{"formula": "α-Zr2N2S", "xc": "HSE06", "unit cell volume [Å³]": 72.10, "number of atoms in the cell": 5}